First-principles data

formula & symmetry & functional & remark & result \\
\hline
rock-salt hafnium(IV) carbide & - & PBE & - & cell volume V 101.1 Å³; number of formula units Z 4 \\
Al2Rh4FeIn & P4/mmm & N12 & not the ground state & cell volume V 111.8 Å³; number of atoms in the cell 8 \\
PtSc2Ge & P21/m & r²SCAN & - & cell volume V 152.6 Å³; number of atoms in the cell 8; volume per atom 19.08 Å³ \\
ZnCd3SSe3 & R3m & PET-OMat-S (machine-learned potential) & - & cell volume V (hexagonal axes) 654.4 Å³; number of formula units Z 3; volume per atom 27.27 Å³ \\